DFT results

According to r2SCAN + SOC, YCoPdGe2 (space group I-4m2, tetragonal) has an orbital contribution to the Co magnetic moment with spins oriented along the c axis of 0.067 μ_B and a m_orb(Co) for M ∥ [1 −1 0] of 0.065 μ_B.